At the HSE06 level, the orthorhombic CoY3 (100) surface in Pnma (film thickness 10.3 Å) (remark: doubtful: it includes the strain energy of another functional's geometry) shows a surface energy of 1.10 J m⁻².
At the r2SCAN level, the kesterite Cu2SiTe4Zn (110) surface (remark: may be polar) shows a surface energy of 0.42 J m⁻².
According to r2SCAN, the (123) surface of Ru5PdGa6 in Immm has a surface energy of 1.83 J m⁻².
According to r2SCAN, the tetragonal NbSeZr2 (001) surface in P4/nmm has a surface energy of 0.09 J m⁻².
At the r2SCAN level, the orthorhombic CrMg2N4Sr (010) surface in Pmn21 (film thickness 11.2 Å) shows a surface energy of 1.15 J m⁻².
According to r2SCAN, the (10-2) facet of chondrodite (F2Mg5O8Si2) (F termination above Mg) has a surface energy of 1.30 J m⁻².
At the r2SCAN level, the orthorhombic Co2P (111) surface shows a surface energy of 2.00 J m⁻².
At the PBEsol level, the orthorhombic CTiZr (011) surface in Imma shows a surface energy of 2.36 J m⁻².